compound  symmetry  functional  unit cell volume [Å³]  number of formula units Z  volume per atom [Å³]
Na2Ca2Br3Cl3  #1  r2SCAN meta-GGA  289.7  1  28.97